Simulation summary

formula & space group & theory & result \\
\hline
trigonal La$_{2}$IrPd$_{3}$In$_{2}$ & P3m1 & r2SCAN meta-GGA & interband imaginary permittivity ε″ at 0.5 eV 101; interband imaginary permittivity ε″ at 0.75 eV 51; interband imaginary permittivity ε″ at 1 eV 29; interband imaginary permittivity ε″ at 1.25 eV 20; interband imaginary permittivity ε″ at 1.5 eV 17; interband imaginary permittivity ε″ at 2 eV 11 \\
monoclinic Ca$_{2}$Rh$_{2}$In & C2/c & r2SCAN meta-GGA & interband imaginary permittivity ε″ at 3 eV 10; interband imaginary permittivity ε″ at 5 eV 3.6 \\
orthorhombic Zr$_{3}$RhPt$_{2}$ZnIn$_{2}$ & Amm2 & r2SCAN meta-GGA & interband imaginary permittivity ε″ at 0.5 eV 61; interband imaginary permittivity ε″ at 0.75 eV 35; interband imaginary permittivity ε″ at 1 eV 23; interband imaginary permittivity ε″ at 1.25 eV 13; interband imaginary permittivity ε″ at 1.5 eV 19; interband imaginary permittivity ε″ at 2 eV 25 \\
orthorhombic Sc$_{2}$Pt$_{4}$Al$_{3}$ & Cmce & r2SCAN meta-GGA & interband imaginary permittivity ε″ at 0.5 eV 61; interband imaginary permittivity ε″ at 0.75 eV 60; interband imaginary permittivity ε″ at 1 eV 37; interband imaginary permittivity ε″ at 1.25 eV 28; interband imaginary permittivity ε″ at 1.5 eV 24; interband imaginary permittivity ε″ at 2 eV 17 \\
hexagonal Sr$_{2}$ZnSn$_{3}$ & P6$_{3}$/mmc & r2SCAN meta-GGA & interband imaginary permittivity ε″ at 3 eV 18; interband imaginary permittivity ε″ at 5 eV 5.5 \\